First-principles data

According to r²SCAN, Bi2MgRuO6 (space group P21/c) has a volume per atom of 12.4 Å3/atom.